Computed values

formula	space group	method	result
Zr₃Ni₄Si₂	P-62m	r²SCAN	volume of the unit cell 132.6 Å³; number of formula units Z 1; volume per atom 14.73 Å³
MgNiZrO₄	P1	r²SCAN+U	volume of the unit cell (Z = 3) 231.4 Å³
Fr₂Ag₂ZrTe₄	C222	r²SCAN+rVV10	volume of the unit cell 667.4 Å³; number of formula units Z 2
Zr₄Co₇Ga	R-3m	r²SCAN	volume of the unit cell (hexagonal axes) 513.4 Å³; number of atoms in the cell 36; volume per atom 14.26 Å³
Ga₄NP₂As	Pmm2	r²SCAN	volume of the unit cell (8 atoms) 146.0 Å³
Mg3SiTe	R-3m	r²SCAN+rVV10	volume of the unit cell (hexagonal axes, Z = 6) 771.0 Å³
Y₂Ga₃N₅	Immm	r²SCAN	volume of the unit cell 235.0 Å³; number of formula units Z 2
YLuZnIn	I4/mmm	HSE	volume of the unit cell (Z = 4) 384.1 Å³
NiSc2TiO6	R3	r²SCAN+U	volume of the unit cell (hexagonal axes, 30 atoms) 326.7 Å³; volume per atom 10.89 Å³
LiGaO2	Imma	MACE-MPA-0 (machine-learned potential)	volume of the unit cell 283.6 Å³; number of formula units Z 8
Ba₃In₂Bi₄	C2/m	r²SCAN	volume of the unit cell (18 atoms) 704.4 Å³
Zr2RhIr	Pm	r²SCAN	volume of the unit cell 72.28 Å³; number of atoms in the cell 4